Within r²SCAN+rVV10, orthorhombic RbLiAg2Br4 [#23] is found to have a unit-cell volume of 451.5 Å³ and a number of atoms in the cell of 16.
Within r2SCAN meta-GGA, orthorhombic Mg2NiRuSb2 [#72] is found to have a volume of the unit cell (Z = 4) of 453.1 Å³ and a volume per atom of 18.88 Å³.